r2SCAN+U+rVV10 run on Ni(OH)2 (P-3m1), (01-13) surface, ending in H (out of NiH2) over O, NiH (out of NiH2) and O finished: site-projected magnetic moment of the outermost Ni atoms = 1.68 Bohr magnetons
r2SCAN+U run on VSnMnF6 (P-31c), (10-10)-oriented surface, terminated by Mn (out of MnV) over a half layer of F, a half layer of F, V (out of MnV) and Sn2F4 finished: site-projected magnetic moment of the outermost Mn atoms = 3.97 Bohr magnetons, site-projected magnetic moment of the outermost V atoms = 2.25 Bohr magnetons
r²SCAN run on ZnMnCrS4 (Imma), (011) surface, ending in half a plane of Cr over Zn finished: site-projected magnetic moment of the outermost Cr atoms = 3.29 Bohr magnetons
r²SCAN run on hcp scandium (P6_3/mmc), (10-10)-oriented surface, terminated by Sc over Sc finished: site-projected magnetic moment of the outermost Sc atoms = 0.34 Bohr magnetons
r2SCAN+U run on VInF4 (C2/c), (100)-oriented surface, terminated by a half layer of In over F finished: site-projected magnetic moment of the outermost V atoms = 1.50 Bohr magnetons
r2SCAN+U run on CoCaP2O7 (P-1), (001)-oriented surface, terminated by O over O and CaP finished: site-projected magnetic moment of the outermost Co atoms = 2.59 Bohr magnetons
r²SCAN run on SRO327 (Sr3Ru2O7) (Ccce), (010)-oriented surface, terminated by O over Sr finished: site-projected magnetic moment of the outermost Ru atoms = 1.12 Bohr magnetons
r²SCAN run on Cr5KS8 (C2/m), (20-1)-oriented surface, terminated by a half layer of K over CrS finished: site-projected magnetic moment of the outermost Cr atoms = 2.57 Bohr magnetons